First-principles data

crystal; space group; theory; result
HfFe4In; F-43m; r²SCAN; "E_above_hull 32 meV per atom; cohesion energy 4.68 eV per atom; D(E_F) 1.06 per eV per atom; unenhanced Sommerfeld coefficient γ 15.00 mJ/(mol K²); mass density 9.89 g/cm3; spin-orbit-corrected formation energy per atom -0.109 eV per atom"
Sc2GeAs; #63; r²SCAN; "E_above_hull 12 meV per atom; cohesion energy 4.93 eV per atom; D(E_F) 0.32 per eV per atom; unenhanced Sommerfeld coefficient γ 3.04 mJ/(mol K²); mass density 4.95 g/cm3"
TaZr5Sb2; #140; r²SCAN; "E_above_hull 34 meV per atom; cohesion energy 5.72 eV per atom; D(E_F) 0.90 per eV per atom; unenhanced Sommerfeld coefficient γ 16.96 mJ/(mol K²); mass density 8.18 g/cm3; spin-orbit-corrected formation energy per atom -0.540 eV per atom"
Sc2Co2Ge; Immm; r²SCAN; "E_above_hull 100 meV per atom; cohesion energy 4.74 eV per atom; D(E_F) 0.40 per eV per atom; unenhanced Sommerfeld coefficient γ 4.75 mJ/(mol K²); mass density 5.91 g/cm3"